DFT results

zinc blende AlAs, +4.5% uniaxial deformation along [001]; GFN1-xTB (tight binding); lowest optical phonon frequency at Γ (imaginary shown as negative): 327.0 cm⁻¹
TiNiGe half-Heusler; DFT-LDA; lowest optical phonon frequency at Γ (imaginary shown as negative): 253.6 cm⁻¹
ZrO2 (space group P42/nmc), +2.4% equibiaxial strain in (001); rigid-ion Morse (force field) (remark: doubtful); lowest optical phonon frequency at Γ (imaginary shown as negative): 378.6 cm⁻¹
Ti3Mo3Al2 (space group R32); EAM (force field); lowest optical phonon frequency at Γ (imaginary shown as negative): 125.2 cm⁻¹
4H-Ge (space group P63/mmc), +3.38% [1-100]/[0001] shear strain; PET-OMat-S (machine-learned potential); lowest optical phonon frequency at Γ (imaginary shown as negative): 48.18 cm⁻¹
TiTaRuAl (space group P4mm); r2SCAN meta-GGA; lowest optical phonon frequency at Γ (imaginary shown as negative): 125.5 cm⁻¹
InGaAlP3 (space group Imm2); GFN1-xTB (tight binding); lowest optical phonon frequency at Γ (imaginary shown as negative): 66.52 cm⁻¹
anatase TiO2, under 1.5 GPa; DFT-LDA; lowest optical phonon frequency at Γ (imaginary shown as negative): 154.3 cm⁻¹
HfMoN2 (space group P-6m2); r2SCAN meta-GGA; lowest optical phonon frequency at Γ (imaginary shown as negative): 149.4 cm⁻¹
PbHgO2 (space group R-3m), lattice fixed to that of BaHgO2; r2SCAN meta-GGA; lowest optical phonon frequency at Γ (imaginary shown as negative): -52.72 cm⁻¹
TaRuN2 (space group P-6m2); GGA-PBE; lowest optical phonon frequency at Γ (imaginary shown as negative): -165.4 cm⁻¹
VTaO4 (space group I-4m2); GGA-PBEsol; lowest optical phonon frequency at Γ (imaginary shown as negative): 98.49 cm⁻¹
hcp Re (space group P63/mmc); GGA-PBE; lowest optical phonon frequency at Γ (imaginary shown as negative): 88.63 cm⁻¹
NaCuSi (space group P63/mmc); GGA-PBEsol; lowest optical phonon frequency at Γ (imaginary shown as negative): 65.35 cm⁻¹
rock-salt HfN (space group Fm-3m), +1% uniaxial strain along [001]; SevenNet-l3i5 (machine-learned potential); lowest optical phonon frequency at Γ (imaginary shown as negative): 410.5 cm⁻¹
antifluorite Mg2Sn (space group Fm-3m), +1% biaxial strain in the (001) plane; PET-OMat-S (machine-learned potential); lowest optical phonon frequency at Γ (imaginary shown as negative): 169.6 cm⁻¹